At the r²SCAN+rVV10 level, the rhombohedral LiBeSb(11-20) surface in R3m, #160 shows a surface energy of 0.9 J m⁻².
At the r²SCAN level, the orthorhombic Ti4CuGa7Al4(111) surface in Immm, #71 shows a surface energy of 1.1 J m⁻².
According to PBEsol, the (110) surface of NbRu3Ge2 in P4/mmm (10.6 Å film) has a surface energy of 1.8 J m⁻².
At the r²SCAN level, the cubic Zn4B6O12Se(100) surface in I-43m, #217 (half a layer of B termination above 2 Zn) shows a surface energy of 1.7 J m⁻².
At the r²SCAN level, the rhombohedral BaMgCu2(11-20) surface in R-3m, #166 (6.8 Å thick) shows a surface energy of 0.7 J m⁻².
According to WC, the tetragonal RuPtNi2(110) surface in P4/mmm, #123 (9.3 Å thick) (remark: doubtful: it includes the strain energy of another functional's geometry) has a surface energy of 2.9 J m⁻².
At the r²SCAN level, the tetragonal Ti4Ga5Al(121) surface in P4/m, #83 shows a surface energy of 1.6 J m⁻².
At the r²SCAN+rVV10 level, the (100) surface of CuZr2S4 in Fd-3m shows a surface energy of 0.8 J m⁻².